First-principles data

According to PBEsol, K2AlF6 (space group No. 164) has a conventional cell volume of 125.1 Å³, a number of formula units Z of 1 and a volume per atom of 13.90 Å³. According to r²SCAN+rVV10, PuOI (space group No. 129) has a unit cell volume of 148.7 Å³ and a number of formula units Z of 2. At the PET-OMAD-S (machine-learned potential) level, zincblende GaP (space group No. 216) shows a volume of the unit cell (8 atoms) of 160.8 Å³ and a volume per atom of 20.10 Å³. At the PBEsol level, Ti3Ag (space group No. 194) shows a unit cell volume (Z = 2) of 132.3 Å³ and a volume per atom of 16.54 Å³. At the HSE06 level, TiGeSi (space group No. 43) shows a unit cell volume (24 atoms) of 354.1 Å³. At the r2SCAN level, GaAl4N5 (space group No. 71) shows a unit cell volume of 169.2 Å³ and a number of atoms in the cell of 20. At the MACE-MPA-0 (machine-learned potential) level, LaYO2H2 (space group P4/nmm) shows a cell volume (24 atoms) of 336.2 Å³. At the r2SCAN level, Pb2CdWO6 (space group No. 7) shows a unit cell volume (20 atoms) of 286.6 Å³. According to PBEsol, Ti4PAsBi2 (space group P2/m) has a unit cell volume (8 atoms) of 152.6 Å³. At the r2SCAN level, Cu2GaAlS4 (space group No. 82) shows a cell volume of 295.5 Å³, a number of atoms in the cell of 16 and a volume per atom of 18.47 Å³. At the r²SCAN+rVV10 level, Pr2InTe (space group Cmcm) shows a unit cell volume of 511.5 Å³, a number of formula units Z of 4 and a volume per atom of 31.97 Å³. At the PBE level, rocksalt BaSe shows a unit cell volume (Z = 4) of 297.9 Å³ and a volume per atom of 37.24 Å³. According to r2SCAN, Nb5Ag3 (space group No. 35) has a cell volume V (Z = 2) of 282.7 Å³ and a volume per atom of 17.67 Å³. At the PBE level, Fe6SiAs2 (space group P-62m) shows a cell volume of 110.3 Å³ and a number of formula units Z of 1. At the r2SCAN level, Ti2CAs (space group No. 194) shows a unit-cell volume (Z = 2) of 106.1 Å³. According to PBE, Li3Hg (space group No. 225) has a unit-cell volume (Z = 4) of 280.0 Å³. At the HSEsol level, Y2SiS (space group P4/mmm) shows a conventional cell volume (Z = 1) of 89.54 Å³. At the r2SCAN level, Na2BaMo2O8 (space group No. 15) shows a unit cell volume of 802.4 Å³ and a number of formula units Z of 4. According to r2SCAN, TaIrGe (space group No. 216) has a cell volume V of 214.2 Å³ and a number of atoms in the cell of 12. At the PET-OMAD-S (machine-learned potential) level, Zn2Cd3S3Te2 (space group No. 160) shows a volume of the unit cell (hexagonal axes, 30 atoms) of 778.7 Å³ and a volume per atom of 25.96 Å³. According to r2SCAN, Ti2V3CrB2C4 (space group Amm2) has a unit cell volume (24 atoms) of 223.0 Å³. According to r2SCAN, Be3As2 (space group No. 137) has a cell volume V of 593.6 Å³, a number of atoms in the cell of 40 and a volume per atom of 14.84 Å³. According to PBEsol, NbMoW (space group No. 74) has a volume of the conventional unit cell (12 atoms) of 203.2 Å³. At the SCAN level, Cr3Te5 (space group Pm-3m) shows a conventional cell volume of 205.0 Å³ and a number of formula units Z of 1.